Computed values

YbTe2 [P4/nmm] was studied in r2SCAN+rVV10, where its heat of formation equals -1.24 eV atom⁻¹.
Within r2SCAN, Li3WN3 [No. 160] is found to have a heat of formation of -0.72 eV atom⁻¹.
Within MACE-MPA-0 (machine-learned potential), Li2MgC2O6 [No. 148] is found to have a heat of formation of -2.11 eV atom⁻¹.
GaSeS [No. 1] was studied in r2SCAN, where its heat of formation equals -0.57 eV atom⁻¹.
K5Cr2S6 [No. 9] was studied in r2SCAN+rVV10, where its heat of formation equals -1.19 eV atom⁻¹.
Sc2BiTe [P-6m2] was studied in r2SCAN+rVV10, where its heat of formation equals -1.13 eV atom⁻¹.
Within r2SCAN+rVV10, Cs3La2AcS6 [No. 12] is found to have a heat of formation of -2.19 eV atom⁻¹.
Within AM05, LaAlF6 [No. 148] is found to have a heat of formation of -3.97 eV atom⁻¹.